Crystal, Space group, Method, Result
Heusler TaRu2Al, -, DFT (r2SCAN), cell volume 232.9 Å³; number of atoms in the cell 16
Ag3VSe4, P-43m, DFT (PBEsol), cell volume 220.3 Å³; number of formula units Z 1
Ga2S2Te, R-3m, r²SCAN+D4, "cell volume (hexagonal axes, Z = 3) 322.8 Å³"
La3Ni3Si, C2/m, DFT (r2SCAN), cell volume 615.2 Å³; number of formula units Z 4
Au4Ga3Sb3, P3m1, DFT (r2SCAN), cell volume 221.1 Å³; number of formula units Z 1
Zr3S5Te, P3m1, HSE06+D3(BJ), cell volume 202.1 Å³; number of formula units Z 1
TaFe6Cd, P4/mmm, DFT (PBEsol), cell volume 101.7 Å³; number of formula units Z 1
Mg3Ag4Al4, Immm, DFT (r2SCAN), cell volume (22 atoms) 416.5 Å³
CuAlI4, I-4, PET-OMAD-S+D3(BJ) (machine-learned potential), cell volume (12 atoms) 378.9 Å³; volume per atom 31.57 Å³
Y3Co2Ga4, C2/m, DFT (r2SCAN), cell volume 350.8 Å³; number of formula units Z 2
Ta2W4Mo, R-3m, DFT (r2SCAN), cell volume (hexagonal axes) 343.6 Å³; number of atoms in the cell 21
SnSiGe2, P3m1, DFT (PBEsol), cell volume 297.5 Å³; number of formula units Z 3
Y5CoHg4, P4/mmm, hybrid DFT (HSE06), cell volume (Z = 1) 246.7 Å³
B1 cadmium sulphide, -, DFT (PBEsol), cell volume (Z = 4) 157.9 Å³
calcium dihydrogen arsenate, P-1, r²SCAN+rVV10, cell volume 317.4 Å³; number of formula units Z 2
Fe7Pd, R-3m, DFT (PBEsol), "cell volume (hexagonal axes, 24 atoms) 281.8 Å³"
Ti3TlN, Pm-3m, DFT (r2SCAN), cell volume 74.45 Å³; number of atoms in the cell 5
Ba4Y3LuO10, Cm, PET-OMat-S (machine-learned potential), cell volume 678.6 Å³; number of atoms in the cell 36
Mg2Al2FeS6, C2/m, DFT (r2SCAN), cell volume 386.0 Å³; number of formula units Z 2
BAl3P3As, P3m1, DFT (r2SCAN), cell volume (8 atoms) 151.3 Å³; volume per atom 18.91 Å³
CuAl, Pmma, DFT (PBEsol), cell volume (4 atoms) 51.96 Å³
BaVI4, P2/m, BEEF-vdW, cell volume (Z = 1) 270.0 Å³
Pt2Ti9N8, I4/mmm, DFT (r2SCAN), cell volume (38 atoms) 401.7 Å³
Ba4SbICl4, Cm, DFT (PBEsol), cell volume (20 atoms) 741.3 Å³; volume per atom 37.07 Å³
Ti2VMoSe8, Pmm2, r²SCAN+rVV10, cell volume (12 atoms) 257.0 Å³; volume per atom 21.41 Å³
Zr3S, P6322, GFN1-xTB (tight binding), cell volume (8 atoms) 233.7 Å³
ordered Si0.125Ge0.875, P-43m, GFN1-xTB (tight binding), cell volume (8 atoms) 192.3 Å³
BaIrRh2In4, R-3m, PET-OMAD-S (machine-learned potential), cell volume (hexagonal axes) 527.7 Å³; number of atoms in the cell 24
L12 Ni3Fe, Pm-3m, AM05, cell volume (4 atoms) 42.03 Å³
Ge3Si, P3m1, GFN1-xTB (tight binding), cell volume 94.91 Å³; number of formula units Z 1
Cd6S5Te, R3, PET-OMat-S (machine-learned potential), cell volume (hexagonal axes) 996.5 Å³; number of atoms in the cell 36
GeSi2O6, C222, CHGNet 0.3.0 (machine-learned potential), cell volume (18 atoms) 268.2 Å³